Computed values

compound & symmetry & theory & result \\
\hline
Sc2Ge3Te6 & No. 160 & rev-vdW-DF2 & volume of the unit cell (hexagonal axes, 33 atoms) 939.6 Å³ \\
SrBiCuS3 & No. 59 & DFT-r2SCAN & unit cell volume 283.3 Å³; number of formula units Z 2 \\
Rb2PtS & Cmcm & DFT-HSE06 & unit cell volume 485.1 Å³; number of atoms in the cell 16 \\
Li2Mg4Ni9P3 & R-3m & DFT-r2SCAN & cell volume V (hexagonal axes) 663.1 Å³; number of atoms in the cell 54; volume per atom 12.28 Å³ \\
CSi3 & R3m & GFN1-xTB (tight binding) & volume of the conventional unit cell (hexagonal axes) 389.6 Å³; number of atoms in the cell 24 \\
Cs5AuO2S & No. 123 & MACE-MPA-0 (machine-learned potential) & volume of the unit cell 342.1 Å³; number of atoms in the cell 9 \\
CaMgIn2 & No. 123 & DFT-r2SCAN & unit-cell volume (4 atoms) 100.6 Å³; volume per atom 25.16 Å³ \\
Al2Ga2P3As & No. 156 & SCAN+rVV10 & volume of the conventional unit cell 166.4 Å³; number of formula units Z 1 \\
Cu2InAlO4 & No. 12 & PBE+U & conventional cell volume 198.6 Å³; number of formula units Z 2; volume per atom 12.41 Å³ \\
CoAl & Cm & DFT-PBEsol & volume of the unit cell 140.6 Å³; number of atoms in the cell 12 \\
GaAlAs2 & P3m1 & DFT-PBEsol & cell volume V (4 atoms) 91.29 Å³ \\
LuMnO3 & P63cm & AM05 & unit cell volume 351.6 Å³; number of formula units Z 6 \\
Bi3OTe3 & No. 176 & r²SCAN+rVV10 & volume of the conventional unit cell 453.7 Å³; number of formula units Z 2 \\
Zn7BeTe8O32 & C2 & r²SCANh & unit cell volume 1052 Å³; number of atoms in the cell 96 \\
colquiriite-type LiSrAlF6 & - & DFT-r2SCAN & cell volume V (18 atoms) 228.2 Å³ \\
Pb3HfTi2O9 & No. 25 & DFT-PBE & volume of the unit cell 208.4 Å³; number of formula units Z 1 \\
Sc5AgSe8 & I-4 & PET-MAD-S 1.6 (machine-learned potential) & unit cell volume 662.8 Å³; number of atoms in the cell 28 \\
Ba2IrZnN & P4/mmm & r²SCAN+rVV10 & unit-cell volume (Z = 1) 124.6 Å³; volume per atom 24.92 Å³ \\
Ca4S3Se & No. 221 & DFT-r2SCAN & unit-cell volume 191.8 Å³; number of formula units Z 1; volume per atom 23.98 Å³ \\
SrCuSb & No. 194 & PET-MAD-S 1.6 (machine-learned potential) & unit-cell volume 156.5 Å³; number of atoms in the cell 6 \\
Rb2LiAlH6 & P-3m1 & DFT-PBEsol & volume of the conventional unit cell 140.9 Å³; number of formula units Z 1 \\
Ta2NbMo5 & No. 12 & MACE-MPA-0 (machine-learned potential) & unit cell volume 264.9 Å³; number of atoms in the cell 16 \\
Zr4Au & I4/mmm & BLYP & unit cell volume (Z = 2) 227.6 Å³; volume per atom 22.76 Å³ \\
Cu5S4Se & R3m & DFT-PBEsol & unit cell volume (hexagonal axes) 522.6 Å³; number of formula units Z 3; volume per atom 17.42 Å³ \\